DFT results

Formula, Symmetry, Functional, Result
trigonal BaMg2As2(0001) covered by rhombohedral NaYS2(0001), -, r2SCAN+rVV10 with HSE06 band edges, Ev(NaYS2) - Ev(BaMg2As2) -1.13 eV; Ec(NaYS2) - Ec(BaMg2As2) 0.480 eV
V2Co9Al, "P4/mmm, tetragonal", r2SCAN, unsigned quadrupole coupling constant (QCC) of Al 0.587 MHz; highest zero-field quadrupole resonance frequency of the Al nuclei 0.176 MHz
Y4ScIr5, P4/mmm, r2SCAN, yttrium 4d occupation number per atom 2.1; DOS-weighted average of E − EF over occupied Y 4d states -2.85 eV; scandium 3d occupation number per atom 1.8; DOS-weighted average of E − EF over occupied Sc 3d states -2.79 eV; iridium 5d occupation number per atom 8.1; DOS-weighted average of E − EF over occupied Ir 5d states -2.59 eV
cubic SrTiO3(100)/tetragonal OsAl2(001) interface, -, r2SCAN+rVV10, work of separation per unit area 2.38 J m⁻²; shortest interatomic distance across the interface 1.81 Å; interface dipole Δ 0.349 eV